formula	space group	theory	remark	total spin moment per formula unit [μB]
monoclinic TcHg6Ag14Si7O28	C2, #5	DFT (r2SCAN)	the magnetic order is undecided	3.94
cubic FeBaO3	Pm-3m, #221	LDA (VWN)	-	3.56
tetragonal Au4Cr	I4/m, #87	DFT (LDA)	other calculations of this phase find no net moment	3.66
rhombohedral Ga5Ba6O	R-3c, #167	DFT (r2SCAN)	-	0.93
tetragonal Pd2TbP2	I4/mmm, #139	DFT (PBE)	4f moments left out	0.00
K3BaMg8Ga3F24	Pm-3m	DFT (r2SCAN)	-	0.00
hexagonal HgLi4As2	P63/mmc, #194	DFT (r2SCAN)	-	0.00
rhombohedral Ti2Al6Mg6BaO20	R-3, #148	r2SCAN+U	-	0.00